Computed values

According to r2SCAN+rVV10, BaSiSe3 (C2/m, #12) has a magnetic moment per atom of 0.00 μB per atom. At the r2SCAN+U level, Ni37O40 (I4/mmm, #139) shows a magnetic moment per atom of 0.00 μB per atom. According to TM, CsUZrTe5 (Pmma, #51) (sheared by +2.25% between the [001] and [010] axes) (remark: doubtful) has a magnetic moment per atom of 0.23 μB per atom. At the r2SCAN level, IrB (iridium monoboride) (I41md, #109) shows a magnetic moment per atom of 0.00 μB per atom.